## MgTi<sub>2</sub>VO<sub>6</sub> in R3, evaluated at temperature T = 300 K
r2SCAN+U results
lattice thermal conductivity within one 100 nm grain (a): 8.0 W/(m K)
lattice thermal conductivity within one 100 nm grain (b): 8.0 W/(m K)
lattice thermal conductivity within one 100 nm grain (c): 8.2 W/(m K)

## YGaIrO<sub>6</sub> in P-31c, evaluated at temperature T = 600 K
DFT-r2SCAN results
lattice thermal conductivity within one 100 nm grain (a): 3.0 W/(m K)
lattice thermal conductivity within one 100 nm grain (b): 3.0 W/(m K)
lattice thermal conductivity within one 100 nm grain (c): 2.4 W/(m K)

## InSbS4 in Imma, at 600 K
DFT-r2SCAN results
lattice thermal conductivity within one 100 nm grain (a): 2.0 W/(m K)
lattice thermal conductivity within one 100 nm grain (b): 1.5 W/(m K)
lattice thermal conductivity within one 100 nm grain (c): 1.5 W/(m K)

## Ag<sub>2</sub>In<sub>2</sub>SeS<sub>3</sub> in C2, evaluated at temperature T = 300 K
r2SCAN+rVV10 results
lattice thermal conductivity within one 100 nm grain (a): 0.53 W/(m K)
lattice thermal conductivity within one 100 nm grain (b): 0.42 W/(m K)
lattice thermal conductivity within one 100 nm grain (c): 0.48 W/(m K)

## K2ReH9 in P-62m, at 300 K
DFT-r2SCAN results
lattice thermal conductivity within one 100 nm grain (a): 0.98 W/(m K)
lattice thermal conductivity within one 100 nm grain (b): 0.98 W/(m K)
lattice thermal conductivity within one 100 nm grain (c): 0.94 W/(m K)

## Ba3SeS2 in Immm, at 600 K
r2SCAN+rVV10 results
lattice thermal conductivity within one 100 nm grain (a): 1.8 W/(m K)
lattice thermal conductivity within one 100 nm grain (b): 1.8 W/(m K)
lattice thermal conductivity within one 100 nm grain (c): 1.6 W/(m K)

## Ca2Bi2Se5 in P-3m1, at 300 K
r2SCAN+rVV10 results
lattice thermal conductivity within one 100 nm grain (a): 2.3 W/(m K)
lattice thermal conductivity within one 100 nm grain (b): 2.3 W/(m K)
lattice thermal conductivity within one 100 nm grain (c): 0.44 W/(m K)

## KNaSmNbO5 in P4/nmm, at 300 K
DFT-r2SCAN results
lattice thermal conductivity within one 100 nm grain (a): 2.4 W/(m K)
lattice thermal conductivity within one 100 nm grain (b): 2.4 W/(m K)
lattice thermal conductivity within one 100 nm grain (c): 1.5 W/(m K)

## YBi<sub>2</sub>O<sub>4</sub>Br in P4/mmm, evaluated at temperature T = 300 K
DFT-r2SCAN results
lattice thermal conductivity within one 100 nm grain (a): 7.5 W/(m K)
lattice thermal conductivity within one 100 nm grain (b): 7.5 W/(m K)
lattice thermal conductivity within one 100 nm grain (c): 0.89 W/(m K)

## KYGeS4 in P21, #4, at 600 K
r2SCAN+rVV10 results
lattice thermal conductivity within one 100 nm grain (a): 0.82 W/(m K)
lattice thermal conductivity within one 100 nm grain (b): 0.72 W/(m K)
lattice thermal conductivity within one 100 nm grain (c): 0.40 W/(m K)

## Hf<sub>2</sub>ZrS<sub>6</sub> in C2/m, evaluated at temperature T = 300 K
r2SCAN+rVV10 results
lattice thermal conductivity within one 100 nm grain (a): 2.7 W/(m K)
lattice thermal conductivity within one 100 nm grain (b): 6.7 W/(m K)
lattice thermal conductivity within one 100 nm grain (c): 2.3 W/(m K)

## CaPdSeO6 in P312, at 300 K
DFT-r2SCAN results
lattice thermal conductivity within one 100 nm grain (a): 12 W/(m K)
lattice thermal conductivity within one 100 nm grain (b): 12 W/(m K)
lattice thermal conductivity within one 100 nm grain (c): 4.0 W/(m K)